Gd$_7$ZrTa$_8$O$_{32}$ (C2)
functional: DFT (r2SCAN)
volume of the conventional unit cell (96 atoms): 1197 Å³

MgTaPt2 (P4/mmm)
functional: DFT (LDA)
unit cell volume (4 atoms): 61.42 Å³
volume per atom: 15.35 Å³

GeSiO4 (P-421m)
functional: MACE-MPA-0+D3(BJ) (machine-learned potential)
unit cell volume (12 atoms): 104.6 Å³

CaZn2P2 (P-3m1)
functional: DFT (r2SCAN)
conventional cell volume (5 atoms): 95.07 Å³

TiSiO4 (I41/amd)
functional: DFT-PBEsol
unit cell volume: 232.6 Å³
number of formula units Z: 4

Ca$_2$PdRh$_3$Ge$_2$P$_2$ (C2)
functional: DFT (r2SCAN)
unit cell volume (Z = 2): 339.1 Å³
volume per atom: 16.96 Å³

Hf$_5$Ga$_2$B$_8$ (P$\bar{6}$m2)
functional: DFT (r2SCAN)
volume of the conventional unit cell: 177.8 Å³
number of formula units Z: 1

MgGa3O (Pm-3m)
functional: MACE-MPA-0 (machine-learned potential)
unit cell volume: 84.55 Å³
number of formula units Z: 1

YPdP (P6$_3$/mmc)
functional: AM05
cell volume V (Z = 2): 109.3 Å³

Li$_2$Cr(CO$_3$)(PO$_4$) (P2$_1$)
functional: r2SCAN+U
volume of the unit cell: 256.8 Å³
number of formula units Z: 2

YRuGe (Pnma)
functional: DFT (r2SCAN)
volume of the unit cell (Z = 4): 223.7 Å³
volume per atom: 18.64 Å³

PdCuCo4 (P4/mmm)
functional: MACE-MPA-0 (machine-learned potential)
cell volume V (6 atoms): 89.99 Å³

TaVCo$_6$ (Cmmm)
functional: DFT-PBEsol
unit-cell volume (Z = 2): 179.6 Å³

KNaTaNbO$_6$ (R3m)
functional: DFT-PBEsol
unit cell volume (hexagonal axes): 375.8 Å³
number of formula units Z: 3
volume per atom: 12.53 Å³

Ti$_4$Al$_2$Bi (P4/nmm)
functional: DFT (r2SCAN)
conventional cell volume: 250.6 Å³
number of formula units Z: 2

Bi2SI (R-3m)
functional: rev-vdW-DF2
unit cell volume (hexagonal axes): 799.2 Å³
number of atoms in the cell: 24

tetragonal ordered In0.25Ga0.25Al0.5N (P-42m, no. 111)
functional: DFT (r2SCAN)
unit cell volume (8 atoms): 94.68 Å³

SrNi$_2$Si$_2$N (I4/mmm)
functional: r2SCAN-L
unit cell volume: 174.9 Å³
number of formula units Z: 2
volume per atom: 14.57 Å³

NaLaTi$_2$Se$_6$ (P4/mmm)
functional: DFT-PBE
volume of the conventional unit cell: 251.4 Å³
number of atoms in the cell: 10

RbAgGeF$_6$ (P3m1)
functional: vdW-DF
remark: doubtful: it relaxed to a cell whose proportions differ from the given one's by over 8%
unit-cell volume (9 atoms): 146.3 Å³
volume per atom: 16.26 Å³

Ba$_2$PrWO$_6$ (C2/m)
functional: r2SCAN+U
unit cell volume: 318.4 Å³
number of formula units Z: 2

α-CsPbI3 (Pm-3m)
functional: r2SCAN+D3(BJ)
volume of the conventional unit cell: 249.4 Å³
number of formula units Z: 1

Yb$_2$AmTaO$_6$ (P2$_1$/c)
functional: DFT (r2SCAN)
volume of the unit cell: 274.2 Å³
number of atoms in the cell: 20

tetragonal Lu1 O1 Se2 Te1 (P4/nmm)
functional: DFT (r2SCAN)
volume of the conventional unit cell (Z = 2): 218.1 Å³

dinickel silicide (Ni$_2$Si) (Pnma)
functional: HSE06+D3
unit cell volume: 122.6 Å³
number of atoms in the cell: 12

Sc7Ru6Cl2 (I4/mmm)
functional: r2SCAN+rVV10
unit cell volume: 510.0 Å³
number of formula units Z: 2

LuGaAl$_2$O$_6$ (P4/mmm)
functional: SevenNet-l3i5 (machine-learned potential)
unit cell volume: 98.18 Å³
number of atoms in the cell: 10

rock-salt SnAs (Fm-3m)
functional: SevenNet-0 (machine-learned potential)
unit cell volume (Z = 4): 198.0 Å³

hcp Sr (P63/mmc)
functional: DFT-PBEsol
cell volume (2 atoms): 104.6 Å³

Sr$_2$PdNiAs$_4$ (Amm2)
functional: SevenNet-l3i5 (machine-learned potential)
unit-cell volume: 340.7 Å³
number of formula units Z: 2

Pd$_2$TiSn (P4/mmm)
functional: DFT (r2SCAN)
volume of the conventional unit cell: 68.00 Å³
number of formula units Z: 1

Ca$_4$AsI$_5$ (C2/m)
functional: DFT (r2SCAN)
unit cell volume: 737.4 Å³
number of atoms in the cell: 20
volume per atom: 36.87 Å³